## Pd2In3 [P-3m1]
DFT-r2SCAN results
one-dimensional rms displacement of Pd atoms at 0 K: 0.040 angstrom
one-dimensional rms displacement of In atoms at 0 K: 0.039 angstrom

## In4S3 [No. 58]
r2SCAN+rVV10 results
one-dimensional rms displacement of In atoms at 0 K: 0.047 angstrom
one-dimensional rms displacement of S atoms at 0 K: 0.056 angstrom

## Bi2SrSe4 [No. 166]
r2SCAN+rVV10 results
one-dimensional rms displacement of Sr atoms at 0 K: 0.043 angstrom
one-dimensional rms displacement of Bi atoms at 0 K: 0.038 angstrom
one-dimensional rms displacement of Se atoms at 0 K: 0.045 angstrom

## CdHg2MgS4 [No. 121]
r2SCAN+rVV10 results
one-dimensional rms displacement of Mg atoms at 0 K: 0.061 angstrom
one-dimensional rms displacement of Hg atoms at 0 K: 0.048 angstrom
one-dimensional rms displacement of Cd atoms at 0 K: 0.048 angstrom
one-dimensional rms displacement of S atoms at 0 K: 0.054 angstrom

## AgLa2S4 [No. 14]
DFT-r2SCAN results
one-dimensional rms displacement of Ag atoms at 0 K: 0.052 angstrom
one-dimensional rms displacement of La atoms at 0 K: 0.038 angstrom
one-dimensional rms displacement of S atoms at 0 K: 0.055 angstrom

## Mg3SeS2 [Cc]
DFT-r2SCAN results
one-dimensional rms displacement of Mg atoms at 0 K: 0.060 angstrom
one-dimensional rms displacement of Se atoms at 0 K: 0.046 angstrom
one-dimensional rms displacement of S atoms at 0 K: 0.054 angstrom

## Cr4MgCu2S8 [No. 166]
DFT-r2SCAN results
one-dimensional rms displacement of Cu atoms at 0 K: 0.053 angstrom
one-dimensional rms displacement of Mg atoms at 0 K: 0.059 angstrom
one-dimensional rms displacement of Cr atoms at 0 K: 0.041 angstrom
one-dimensional rms displacement of S atoms at 0 K: 0.047 angstrom

## SnBeSb2 [No. 122]
r2SCAN+rVV10 results
one-dimensional rms displacement of Be atoms at 0 K: 0.070 angstrom
one-dimensional rms displacement of Sn atoms at 0 K: 0.039 angstrom
one-dimensional rms displacement of Sb atoms at 0 K: 0.039 angstrom

## Bi4Au3Gd3 [No. 220]
r2SCAN+rVV10 results
one-dimensional rms displacement of Gd atoms at 0 K: 0.037 angstrom
one-dimensional rms displacement of Au atoms at 0 K: 0.036 angstrom
one-dimensional rms displacement of Bi atoms at 0 K: 0.033 angstrom

## Zr2BaO5 [No. 12]
DFT-r2SCAN results
one-dimensional rms displacement of Ba atoms at 0 K: 0.042 angstrom
one-dimensional rms displacement of Zr atoms at 0 K: 0.034 angstrom
one-dimensional rms displacement of O atoms at 0 K: 0.061 angstrom

## VAg3Se4 [No. 215]
r2SCAN+rVV10 results
one-dimensional rms displacement of Ag atoms at 0 K: 0.054 angstrom
one-dimensional rms displacement of V atoms at 0 K: 0.044 angstrom
one-dimensional rms displacement of Se atoms at 0 K: 0.049 angstrom

## Mg2Ba2P3 [No. 12]
r2SCAN+rVV10 results
one-dimensional rms displacement of Ba atoms at 0 K: 0.039 angstrom
one-dimensional rms displacement of Mg atoms at 0 K: 0.058 angstrom
one-dimensional rms displacement of P atoms at 0 K: 0.053 angstrom

## KTlO [C2/m]
r2SCAN+rVV10 results
one-dimensional rms displacement of K atoms at 0 K: 0.060 angstrom
one-dimensional rms displacement of Tl atoms at 0 K: 0.038 angstrom
one-dimensional rms displacement of O atoms at 0 K: 0.066 angstrom

## Cu2Mn3O8 [C2/m]
r2SCAN+U results
one-dimensional rms displacement of Cu atoms at 0 K: 0.040 angstrom
one-dimensional rms displacement of Mn atoms at 0 K: 0.035 angstrom
one-dimensional rms displacement of O atoms at 0 K: 0.051 angstrom

## AlMo4S8 [F-43m]
DFT-r2SCAN results
one-dimensional rms displacement of Al atoms at 0 K: 0.048 angstrom
one-dimensional rms displacement of Mo atoms at 0 K: 0.033 angstrom
one-dimensional rms displacement of S atoms at 0 K: 0.046 angstrom

## Hf2MgO5 [No. 63]
DFT-r2SCAN results
one-dimensional rms displacement of Mg atoms at 0 K: 0.051 angstrom
one-dimensional rms displacement of Hf atoms at 0 K: 0.027 angstrom
one-dimensional rms displacement of O atoms at 0 K: 0.055 angstrom

## rubidium hexafluoroplatinate(IV) (Rb2PtF6) [No. 164]
DFT-r2SCAN results
one-dimensional rms displacement of Rb atoms at 0 K: 0.051 angstrom
one-dimensional rms displacement of Pt atoms at 0 K: 0.034 angstrom
one-dimensional rms displacement of F atoms at 0 K: 0.069 angstrom

## MnFeB3 [Cmcm]
DFT-r2SCAN results
one-dimensional rms displacement of Mn atoms at 0 K: 0.038 angstrom
one-dimensional rms displacement of Fe atoms at 0 K: 0.037 angstrom
one-dimensional rms displacement of B atoms at 0 K: 0.053 angstrom

## RbFe2F6 [Pnma]
r2SCAN+U results
one-dimensional rms displacement of Rb atoms at 0 K: 0.059 angstrom
one-dimensional rms displacement of Fe atoms at 0 K: 0.044 angstrom
one-dimensional rms displacement of F atoms at 0 K: 0.068 angstrom

## AlScAg2Te4 [No. 82]
r2SCAN+rVV10 results
one-dimensional rms displacement of Ag atoms at 0 K: 0.057 angstrom
one-dimensional rms displacement of Sc atoms at 0 K: 0.053 angstrom
one-dimensional rms displacement of Al atoms at 0 K: 0.057 angstrom
one-dimensional rms displacement of Te atoms at 0 K: 0.046 angstrom

## Sn2GeSi [I-42d]
DFT-r2SCAN results
one-dimensional rms displacement of Sn atoms at 0 K: 0.039 angstrom
one-dimensional rms displacement of Ge atoms at 0 K: 0.042 angstrom
one-dimensional rms displacement of Si atoms at 0 K: 0.051 angstrom

## CaSrTeSe [No. 160]
r2SCAN+rVV10 results
one-dimensional rms displacement of Sr atoms at 0 K: 0.044 angstrom
one-dimensional rms displacement of Ca atoms at 0 K: 0.054 angstrom
one-dimensional rms displacement of Te atoms at 0 K: 0.040 angstrom
one-dimensional rms displacement of Se atoms at 0 K: 0.045 angstrom

## ZrCu2Ca2S5 [No. 12]
DFT-r2SCAN results
one-dimensional rms displacement of Ca atoms at 0 K: 0.059 angstrom
one-dimensional rms displacement of Cu atoms at 0 K: 0.051 angstrom
one-dimensional rms displacement of Zr atoms at 0 K: 0.041 angstrom
one-dimensional rms displacement of S atoms at 0 K: 0.052 angstrom

## PdSbSe [P213]
DFT-r2SCAN results
one-dimensional rms displacement of Pd atoms at 0 K: 0.037 angstrom
one-dimensional rms displacement of Sb atoms at 0 K: 0.036 angstrom
one-dimensional rms displacement of Se atoms at 0 K: 0.041 angstrom

## SnHgCu2Te3S [No. 8]
r2SCAN+rVV10 results
one-dimensional rms displacement of Cu atoms at 0 K: 0.054 angstrom
one-dimensional rms displacement of Hg atoms at 0 K: 0.045 angstrom
one-dimensional rms displacement of Sn atoms at 0 K: 0.040 angstrom
one-dimensional rms displacement of Te atoms at 0 K: 0.040 angstrom
one-dimensional rms displacement of S atoms at 0 K: 0.053 angstrom

## Ba3BPS7 [Pnma]
r2SCAN+rVV10 results
one-dimensional rms displacement of Ba atoms at 0 K: 0.042 angstrom
one-dimensional rms displacement of B atoms at 0 K: 0.062 angstrom
one-dimensional rms displacement of P atoms at 0 K: 0.048 angstrom
one-dimensional rms displacement of S atoms at 0 K: 0.059 angstrom

## spinel FeCo2S4
DFT-r2SCAN results
one-dimensional rms displacement of Co atoms at 0 K: 0.037 angstrom
one-dimensional rms displacement of Fe atoms at 0 K: 0.043 angstrom
one-dimensional rms displacement of S atoms at 0 K: 0.046 angstrom

## Mg2SnSiN4 [I-42m]
DFT-r2SCAN results
one-dimensional rms displacement of Mg atoms at 0 K: 0.048 angstrom
one-dimensional rms displacement of Sn atoms at 0 K: 0.031 angstrom
one-dimensional rms displacement of Si atoms at 0 K: 0.040 angstrom
one-dimensional rms displacement of N atoms at 0 K: 0.050 angstrom